SnZnCuAgSe4 in P1 by DFT (PBEsol) => energy relative to the I-4 ordering -3.065 meV atom⁻¹
GaInLiNaS4 in P1 by DFT (PBEsol) => energy relative to the I-4 ordering 71.37 meV atom⁻¹
In2AgNaSe4 in Aem2 by DFT (PBEsol) => energy relative to the I-4 ordering 38.72 meV atom⁻¹